DFT results

Within r2SCAN meta-GGA, a (10-11)-oriented BiTi surface (space group P6_3/mmc) (terminated by a half-occupied layer of Ti over Bi) is found to have a Ti magnetic moment (topmost sites, within atomic spheres) of 0.24 μB.
Within r2SCAN meta-GGA, a (110)-oriented SnTi3 surface (space group Cmcm) (terminated by TiSn over Ti) is found to have a Ti magnetic moment (topmost sites, within atomic spheres) of 1.33 μB.
Within r2SCAN meta-GGA, the (100) surface of Co2AlSi (space group Fm-3m) (ending in half a plane of AlSi over 2 Co) is found to have a Co magnetic moment (topmost sites, within atomic spheres) of 0.57 μB.
Within r2SCAN meta-GGA, the (01-18) surface of MnNi4Ga3 (space group R-3m) (ending in MnNi4Ga3 over MnNi4Ga3) is found to have a Ni magnetic moment (topmost sites, within atomic spheres) of 0.33 μB and a Mn magnetic moment (topmost sites, within atomic spheres) of 4.07 μB.